Computed values

When MnNi4Ga3 (space group P4/mmm, #123) is calculated with DFT (r2SCAN), the net magnetic moment is 0.00 μB per atom.